formula, space group, system, functional, remark, magnetic moment per atom [μ_B/atom], measured
C18H12FeN5O3, "P21, No. 4", -, r2SCAN+rVV10, -, 0.03, -
NpOF, "Pmmn, No. 59", -, r2SCAN, -, 0.00, -
Fe5Mn24, "Fmm2, No. 42", -, r2SCAN, the magnetic order is undecided, 0.00, -
Bi3La4Se, "P2/c, No. 13", -, r2SCAN+rVV10, -, 0.00, -
CeRbCs2Cl6, "Fm-3m, No. 225", -, r2SCAN+U, -, 0.10, -
NpCe2Rb2S6, "C2/m, No. 12", -, r2SCAN+rVV10, -, 0.45, -
PuLi2O4, "Pnma, No. 62", -, r2SCAN+U, -, 0.29, -
ordered Ba2CrW0.5Mo0.5O6, "R-3m, No. 166", -, r2SCAN+U, -, 0.00, -
Nb4Ti4C5N3, "R-3m, No. 166", -, r2SCAN, -, 0.00, -
RhTa, "Pmma, No. 51", -, r2SCAN, -, 0.00, -
vanadium(III) chloride, "R-3, No. 148", -, rev-vdW-DF2, -, 0.50, -
VZn2O4, "C2/m, No. 12", -, r2SCAN+U, -, 0.14, -
VSn3Se3Te5, "P3m1, No. 156", in the Mo3VSe3Te5 lattice, rev-vdW-DF2, -, 0.05, -
GaLaBa, "P4/nmm, No. 129", -, r2SCAN+rVV10, -, 0.00, -
PtNiF6, "R-3, No. 148", -, HSE06, -, 0.25, "saturation moment per atom = 0.136 μB (LiSbF6 type, 4.2 K, magnetization vs 1/H)"
Pt2CoFe2Mn (110), "P4mm, No. 99", 5.6 Å thick layer, LDA, -, 1.79, -
Co13Ga3, Amm2, -, r2SCAN, -, 1.34, -
PtCoF6, "R-3, No. 148", +1.6% biaxial strain parallel to (10-10), HSE06, -, 0.38, -
Hg3Zn2Se4S, Imm2, -, r2SCAN+rVV10, -, 0.00, -
Cs2K2ZnAl3Si4, Cmm2, -, r2SCAN, -, 0.00, -
spinel MnFe2O4, Fd-3m, -, PBE0, -, 0.71, saturation moment per atom = 0.714 μB (spinel)
HfVSn2S8, P3m1, spins ferromagnetic, rVV10, -, 0.08, -
monoclinic germanium arsenide, "C2/m, No. 12", -, optB86b-vdW, -, 0.00, -
CoOsZr2, "R-3m, No. 166", +3% biaxial strain parallel to (110), HISS, not the ground state, 0.00, -